Simulation summary

At the r²SCAN with spin–orbit coupling level, electrons in the conduction band of tetragonal Mg₃ZnO₄ [P4/mmm, No. 123] shows a thermopower at 600 K for a doping level of 1e+18 cm⁻³ of -449 μV K⁻¹, a thermopower at 600 K for a doping level of 1e+19 cm⁻³ of -255 μV K⁻¹ and a thermopower at 600 K for a doping level of 1e+20 cm⁻³ of -95 μV K⁻¹.
According to r²SCAN with spin–orbit coupling, holes in Hf2ZrNi4Bi2Sb2 [I-42m] (remark: The undoped crystal's own electrons and holes change the coefficient by 10 μV/K or more up to 10¹⁸ per cm³ at 600 K and up to 10¹⁹ at 900 K, and the second set's often at heavier doping and lower temperature too. Those values, of which some even have their sign reversed, hang on the gap, and on giving electrons and holes the same relaxation time. HSE06 gives these bands a gap of 0.61 eV) has a thermopower at 600 K for a doping level of 1e+18 cm⁻³ of 436 μV K⁻¹, a thermopower at 600 K for a doping level of 1e+19 cm⁻³ of 412 μV K⁻¹, a thermopower at 600 K for a doping level of 1e+20 cm⁻³ of 222 μV K⁻¹ and a thermopower at 600 K for a doping level of 1e+21 cm⁻³ of 90 μV K⁻¹.
According to r²SCAN with spin–orbit coupling, electrons in BiInS3 [Pnma] has a thermopower at 600 K for a doping level of 1e+18 cm⁻³ of -524 μV K⁻¹, a thermopower at 600 K for a doping level of 1e+19 cm⁻³ of -327 μV K⁻¹, a thermopower at 600 K for a doping level of 1e+20 cm⁻³ of -149 μV K⁻¹ and a thermopower at 600 K for a doping level of 1e+21 cm⁻³ of -42 μV K⁻¹.
According to HSE06 with spin–orbit coupling, electrons in the conduction band of monoclinic BaMoO₄ [P2₁/m, No. 11] (remark: The electrons are so heavy that they may hop rather than move in bands, which the calculation assumes) has a thermopower at 600 K for a doping level of 1e+18 cm⁻³ of -848 μV K⁻¹, a thermopower at 600 K for a doping level of 1e+19 cm⁻³ of -649 μV K⁻¹, a thermopower at 600 K for a doping level of 1e+20 cm⁻³ of -451 μV K⁻¹ and a thermopower at 600 K for a doping level of 1e+21 cm⁻³ of -253 μV K⁻¹.
According to r²SCAN with spin–orbit coupling, electrons in Ta3SBr7 [Cm] (remark: The undoped crystal's own electrons and holes change the coefficient by 10 μV/K or more up to 10¹⁹ per cm³ at 900 K, and the second set's often at heavier doping and lower temperature too. Those values hang on the gap, and on giving electrons and holes the same relaxation time. r2SCAN usually makes a gap too narrow. HSE06 gives these bands a gap of 1.58 eV) has a thermopower at 600 K for a doping level of 1e+18 cm⁻³ of -735 μV K⁻¹, a thermopower at 600 K for a doping level of 1e+19 cm⁻³ of -542 μV K⁻¹, a thermopower at 600 K for a doping level of 1e+20 cm⁻³ of -344 μV K⁻¹ and a thermopower at 600 K for a doping level of 1e+21 cm⁻³ of -146 μV K⁻¹.
At the HSE06 with spin–orbit coupling level, electrons in the conduction band of orthorhombic Al₂TiO₅ [Cmc2₁, No. 36] shows a thermopower at 600 K for a doping level of 1e+18 cm⁻³ of -795 μV K⁻¹, a thermopower at 600 K for a doping level of 1e+19 cm⁻³ of -597 μV K⁻¹, a thermopower at 600 K for a doping level of 1e+20 cm⁻³ of -398 μV K⁻¹ and a thermopower at 600 K for a doping level of 1e+21 cm⁻³ of -200 μV K⁻¹.
At the r²SCAN with spin–orbit coupling level, electrons in the conduction band of cubic Rb₂TiF₆ (remark: The electrons are so heavy that they may hop rather than move in bands, which the calculation assumes) shows a thermopower at 600 K for a doping level of 1e+18 cm⁻³ of -893 μV K⁻¹, a thermopower at 600 K for a doping level of 1e+19 cm⁻³ of -695 μV K⁻¹, a thermopower at 600 K for a doping level of 1e+20 cm⁻³ of -496 μV K⁻¹ and a thermopower at 600 K for a doping level of 1e+21 cm⁻³ of -296 μV K⁻¹.
According to r²SCAN with spin–orbit coupling, electrons in AgMgF3 [R-3c] has a thermopower at 600 K for a doping level of 1e+18 cm⁻³ of -491 μV K⁻¹, a thermopower at 600 K for a doping level of 1e+19 cm⁻³ of -296 μV K⁻¹ and a thermopower at 600 K for a doping level of 1e+20 cm⁻³ of -122 μV K⁻¹.